LDA+SOC gives In4Sb3Bi in P-43m, cubic (under biaxial strain of +4.5% in the (001) plane, other dimensions fixed) (remark: without LO-TO splitting) a top zone-centre optical mode of 151 cm^-1.
r2SCAN predicts that CrO(SeO4) in P-1, triclinic (remark: without LO-TO splitting) has a top zone-centre optical mode of 913 cm^-1.
r2SCAN predicts that the nickel germanide Ni7Ge in Fm-3m, cubic (remark: without LO-TO splitting) has a top zone-centre optical mode of 311 cm^-1.
MACE-MPA-0+D3(BJ) (machine-learned potential) predicts that the potassium sodium gold telluride KNaAu2Te2 in Amm2, orthorhombic (remark: doubtful: it relaxed to a cell whose proportions differ from the given one's by over 8%; without LO-TO splitting) has a top zone-centre optical mode of 202 cm^-1.
HSE06 gives AgBS2 in C2/m, monoclinic (remark: without LO-TO splitting) a top zone-centre optical mode of 939 cm^-1.
PBEsol gives PbSi3CGe3 in Amm2, orthorhombic (biaxial ε∥ = +2.25%, (010) plane) (remark: without LO-TO splitting) a top zone-centre optical mode of 628 cm^-1.
r²SCAN0 predicts that pyrochlore Dy2Ti2O7 (remark: without LO-TO splitting) has a top zone-centre optical mode of 822 cm^-1.
PBEsol predicts that In2Al2P3As in R3m, rhombohedral (uniaxial strain ε = -1% along [0001]) (remark: without LO-TO splitting) has a top zone-centre optical mode of 440 cm^-1.
PBEsol predicts that Zr2AuGa intermetallic in Cmmm, orthorhombic (remark: without LO-TO splitting) has a top zone-centre optical mode of 230 cm^-1.
MACE-MPA-0 (machine-learned potential) predicts that the cobalt palladium nickel nitride CoPdNi2N in P4/mmm, tetragonal (remark: without LO-TO splitting) has a top zone-centre optical mode of 469 cm^-1.
r2SCAN predicts that pyrochlore Dy2Tc2O7 (remark: without LO-TO splitting) has a top zone-centre optical mode of 746 cm^-1.
r²SCAN+D4 gives the calcium cadmium telluride Ca2CdTe3 in P-3m1, trigonal (lattice parameters set to Ca2MgTe3 values) (remark: without LO-TO splitting) a top zone-centre optical mode of 231 cm^-1.
PBEsol gives the strontium magnesium nitride SrMg2N2 in P-3m1, trigonal (biaxial ε∥ = +1%, (0001) plane) (remark: without LO-TO splitting) a top zone-centre optical mode of 481 cm^-1.
PBEsol gives Ti2Ru3Al intermetallic in P4/mmm, tetragonal (biaxial ε∥ = +3.6%, (001) plane) (remark: without LO-TO splitting) a top zone-centre optical mode of 372 cm^-1.
PBEsol gives In5As2Sb3 in Imm2, orthorhombic (biaxial ε∥ = -4.5%, (001) plane) (remark: without LO-TO splitting) a top zone-centre optical mode of 220 cm^-1.
r²SCAN+rVV10 gives MnHfSe4 in P2/m (remark: without LO-TO splitting) a top zone-centre optical mode of 271 cm^-1.
PET-OMat-S (machine-learned potential) gives PbSi5Ge6 in P3m1, trigonal (remark: without LO-TO splitting) a top zone-centre optical mode of 453 cm^-1.
vdW-DF3-opt2 predicts that Ga4PAsSb2 in Pmm2, orthorhombic (uniaxial strain ε = +0.75% along [010]) (remark: without LO-TO splitting) has a top zone-centre optical mode of 312 cm^-1.
PBEsol predicts that CsHSb2MoO9 in P2_1/c, monoclinic (remark: without LO-TO splitting) has a top zone-centre optical mode of 2699 cm^-1.
PBEsol predicts that α-ZnP2 (under biaxial strain of +3% in the (001) plane, other dimensions fixed) (remark: without LO-TO splitting) has a top zone-centre optical mode of 452 cm^-1.
GFN1-xTB (tight binding) predicts that the niobium sulfide Nb2S in P4/nmm, tetragonal (remark: without LO-TO splitting) has a top zone-centre optical mode of 242 cm^-1.
PBEsol gives CdZn3S2Se2 in Pmm2, orthorhombic (remark: without LO-TO splitting) a top zone-centre optical mode of 306 cm^-1.
r2SCAN gives Hf2V2CN2 in Imm2, orthorhombic (remark: without LO-TO splitting) a top zone-centre optical mode of 674 cm^-1.
r2SCAN predicts that MgZr2Rh intermetallic in P4mm, tetragonal (under an applied pressure of 6 GPa) (remark: without LO-TO splitting) has a top zone-centre optical mode of 311 cm^-1.